Compound	Symmetry	Case	Theory	Remark	Maximum zone-center phonon frequency (no LO-TO splitting) [cm-1]
nickel orthotitanate	Fd-3m	-	r²SCAN+U	without LO-TO splitting	766
silver metasilicate	P2₁2₁2₁	-	r2SCAN	without LO-TO splitting	1000
BaSr3O4	Pm-3m	-	r2SCAN	without LO-TO splitting	304
SrVSiO5	C2/c	-	r²SCAN+U	has imaginary modes; without LO-TO splitting	958
Zr₂P₂O	C2/m	(100) biaxial strain, ε = -2%	PET-MAD-S 1.6 (machine-learned potential)	without LO-TO splitting	587
TiMnCoSn	F-43m	-	PET-OMat-S (machine-learned potential)	without LO-TO splitting	253
AgCuZnSnTe4	I-4	-	r²SCAN+rVV10	without LO-TO splitting	191
GeNb₃C₃Sn	Pmm2	biaxially strained by +1.5% in the (001) plane, cell otherwise fixed	rVV10	without LO-TO splitting	604
ordered YP₀.₇₅Sb₀.₂₅	Cmmm	-	PET-OMat-S (machine-learned potential)	without LO-TO splitting	287
Bi3InS6	R3m	-	r²SCAN+rVV10	without LO-TO splitting	277
Cs₂NaAgF₆	Fm-3m	-	PBEsol	without LO-TO splitting	425